Simulation summary

With r2SCAN, we obtain for CrNi3B4 in Cmc2_1, orthorhombic a volume of the unit cell (Z = 4) of 259.8 Å³ and a volume per atom of 8.120 Å³.
Calculations on SiSn in Ama2, orthorhombic with LDA yield a unit cell volume of 413.2 Å³ and a number of formula units Z of 8.
Calculations on SnMo2O7 in Cmmm with r2SCAN+rVV10 yield a unit-cell volume of 266.0 Å³ and a number of atoms in the cell of 20.
Calculations on Cd2Zn2S3Se in Pm, monoclinic with Stillinger-Weber (force field) yield a cell volume of 183.1 Å³ and a number of formula units Z of 1.
With r2SCAN+rVV10, we obtain for RbGd3N2F4 in P-3m1, trigonal a unit cell volume (Z = 1) of 158.9 Å³.
Calculations on NbZnGaAl in I-4m2, tetragonal with r2SCAN yield a cell volume (8 atoms) of 125.3 Å³.
Calculations on AcRu2In2B in Cmcm, orthorhombic with r2SCAN yield a unit cell volume of 468.5 Å³ and a number of formula units Z of 4.
Calculations on Ti3Ta3GeSi2 in P-62m, hexagonal with PBEsol yield a unit cell volume of 140.3 Å³, a number of atoms in the cell of 9 and a volume per atom of 15.59 Å³.